DFT-r2SCAN run on Ag8O6V (P6_3cm) finished: largest on-site spin moment = 0.000 μB
DFT-r2SCAN run on MnYZn (P-62m) finished: crystallographic density D_x = 5.62 g/cm^3, cohesive energy per atom = 3.17 eV atom⁻¹, Fermi-level density of states = 0.74 per eV per atom
PBE+D3(BJ) run on Bi2Sb2SeTe5 (Cm), 2D sheet, 2 layers finished: cleavage energy E_cl = 0.5 J m⁻²
SevenNet-l3i5 (machine-learned potential) run on TiSiO4 (titanium orthosilicate) (Cmmm) finished: arithmetic mean of the Voigt and Reuss shear moduli = 134.2 GPa, aggregate Young's modulus Y (VRH) = 335.2 GPa, ν (Hill average) = 0.249, longitudinal wave velocity of the polycrystalline aggregate = 9.834 km/s, transverse elastic wave velocity in the polycrystal = 5.687 km/s, Debye temperature from elastic constants = 892.6 K
DFT-PBEsol run on L12 GeNi3 (Pm-3m), on the lattice of Ni3Si (remark: doubtful: the average over energy may be far from the value at the Fermi level itself, and can even change the other way) finished: DOS near E_F (about ±0.2 eV) = 0.545 states/eV per atom, average band velocity magnitude at E_F = 1.519 10⁵ m/s
r²SCAN+rVV10 run on B2O3 (boric oxide) (P6_3/mcm) finished: crystallographic density D_x = 1.75 g/cm^3, cohesive energy per atom = 6.74 eV atom⁻¹ [observed: B2O3 (amorphous): density = 1812 kg/m³ (298 K); B2O3 (phase not stated): cohesive energy = 6.467 eV per atom (heats of formation)]
r²SCANh run on BrO2PbSb (Cmcm) finished: magnetic moment = 0.0 Bohr magnetons per atom
DFT-r2SCAN run on CsLiNpS3 (Cmcm) finished: largest local moment = 2.93 μB, magnetization = 0.00 T